| Crystal | Symmetry | Method | Result |
|---|---|---|---|
| BaHgPb | C2/m, No. 12 | PET-OMAD-S (machine-learned potential) | unit cell volume (12 atoms) 386.9 Å³ |
| Ga2In2AsSb3 | R3m, No. 160 | HSE03 | unit cell volume (hexagonal axes) 735.7 Å³; number of formula units Z 3 |
| CsLiNbCl6 | P-31c, No. 163 | r2SCAN+rVV10 | unit cell volume 554.6 Å³; number of formula units Z 2 |
| Hg2SeS | P-4m2 | GGA-PBEsol | unit cell volume 108.6 Å³; number of formula units Z 1 |
| GeSi4C5 | I-4m2, No. 119 | HSE06 hybrid DFT | unit cell volume 211.6 Å³; number of formula units Z 2 |
| IrPtSi2 | P21/m | GGA-PBE | unit cell volume (8 atoms) 119.5 Å³ |
| rock-salt scandium nitride | Fm-3m, No. 225 | MACE-MPA-0 (machine-learned potential) | unit cell volume 92.12 Å³; number of atoms in the cell 8 |
| PtGe2 | Pnnm | r2SCAN meta-GGA | unit cell volume 106.4 Å³; number of atoms in the cell 6 |
| Mn7NiN2 | P4/mmm, No. 123 | MACE-MPA-0 (machine-learned potential) | unit cell volume 104.7 Å³; number of formula units Z 1 |
| Hf2ZrTiSi2 | Fmm2, No. 42 | r2SCAN+SOC | unit cell volume 432.5 Å³; number of formula units Z 4 |
| HfZr3O | Pm-3m, No. 221 | TM | unit cell volume (Z = 1) 92.35 Å³; volume per atom 18.47 Å³ |
| Ba2WCrO6 | I4/mmm | PBE+U | unit cell volume 285.6 Å³; number of formula units Z 2 |